DFT results

Compound & Symmetry & Functional & Result \\
\hline
LaCu$_{2}$Ni$_{3}$ & P6/mmm & PBEsol & unit-cell volume (6 atoms) 85.39 Å³ \\
L12 MgAg$_{3}$ & Pm$\bar{3}$m & PET-OMAD-S (machine-learned potential) & unit-cell volume (4 atoms) 67.72 Å³ \\